orthorhombic Ta2N3F [Amm2] | DFT-r2SCAN | net spin moment 0.0 μ_B/atom
triclinic YTi4N5 [P-1] | DFT-r2SCAN | net spin moment 0.0 μ_B/atom
rhombohedral CuMgIn4S8 [R3m] | DFT-r2SCAN | net spin moment 0.1 μ_B/atom
tetragonal Fe2Al3 [I4/mmm] | DFT-PBEsol (remark: doubtful) | net spin moment 0.0 μ_B/atom
hexagonal Ga2BAs3O12 [P63/m] | r2SCANh | net spin moment 0.0 μ_B/atom
monoclinic Mn2NbS6 [C2/m] | r2SCAN+rVV10 (remark: the magnetic order is undecided) | net spin moment 0.6 μ_B/atom
Nb4Tc2O15 [C2/c] | DFT-r2SCAN | net spin moment 0.0 μ_B/atom
Pd5Se [C2/m] | DFT-r2SCAN | net spin moment 0.0 μ_B/atom
tetragonal CeSbTe [P4/nmm] | DFT-r2SCAN (remark: doubtful: the cell isn't fully relaxed) | net spin moment 0.3 μ_B/atom
Dy3P2Se [P-3m1] | DFT-r2SCAN (remark: 4f moments left out) | net spin moment 0.0 μ_B/atom
monoclinic Mn2Fe2PdCo [P2/m] | PBEsol+SOC | net spin moment 2.3 μ_B/atom
monoclinic Au8Sc7NbS16 [C2/m] | DFT-r2SCAN | net spin moment 0.0 μ_B/atom
monoclinic Mg3Au2Al5 [C2] | DFT-r2SCAN | net spin moment 0.0 μ_B/atom
orthorhombic VOCl (vanadium(III) oxychloride) [Pmmn], two-dimensional crystal, 1 layer thick | r2SCAN+D3(BJ) | net spin moment 0.7 μ_B/atom
orthorhombic KCuPuS3 [Cmcm] | DFT-r2SCAN | net spin moment 0.7 μ_B/atom
tetragonal CuCd2AlTe4 [I-42m] | r2SCAN+rVV10 | net spin moment 0.0 μ_B/atom